DFT results

HSE06+D3(BJ) gives Br<sub>4</sub>P<sub>3</sub>SbZn<sub>4</sub> (Cm) a computed band gap of 1.18 eV.
r2SCAN+U predicts that BaMn<sub>2</sub>O<sub>4</sub> (P2<sub>1</sub>/m) has a shear modulus of 41 GPa and a Young's modulus of 108 GPa.
r2SCAN predicts that Al<sub>7</sub>CaNi<sub>5</sub> (Imm2) (remark: metallic, and in good metals electrons carry most of the heat) has a bulk over shear modulus of 1.62, a longitudinal sound speed of 7.04 km/s, a transverse sound speed of 4.10 km/s, a mean sound speed of 4.54 km/s, a Debye temperature of 564 K and a minimum lattice thermal conductivity of 1.5 W/(m K).
PET-OMat-S (machine-learned potential) predicts that the FeKMo<sub>2</sub>O<sub>8</sub>(10-10) surface (P-3m1) (slab thickness = 4.9 Å) has a surface energy of 1.90 J/m².
r2SCAN predicts that SnTe<sub>3</sub>Zr (Fddd) has a shear modulus of 17 GPa and a Young's modulus of 42 GPa.
r2SCAN gives Y2PtS (No. 63) a bulk modulus of 99 GPa.
r2SCAN+rVV10 predicts that Ag<sub>2</sub>AlSe<sub>4</sub>Sr (I222) has an absorption of a small sphere in water (400 to 700 nm) of 6.8 μm²/μm³ and an absorption of a small sphere in water (700 to 1350 nm) of 8.5 μm²/μm³.
HSE06 with spin–orbit coupling predicts that conduction-band electrons in Mg<sub>2</sub>PtSi (P6<sub>3</sub>/mmc) has a Seebeck coefficient at 300 K (doping 1e+18 per cm³) of 1 μV/K, a Seebeck coefficient at 300 K (doping 1e+19 per cm³) of 1 μV/K, a Seebeck coefficient at 300 K (doping 1e+20 per cm³) of 1 μV/K and a Seebeck coefficient at 300 K (doping 1e+21 per cm³) of 1 μV/K.